Simulation summary

DFT-r2SCAN predicts that Cu1 In1 Rh2 Sc4 [No. 166] has an average volume per atom of 18 Å³/atom.